{"formula": "Ba4YPd3O12", "sg": "R-3m", "xc": "r2SCAN meta-GGA", "volume [Å³ per atom]": 15}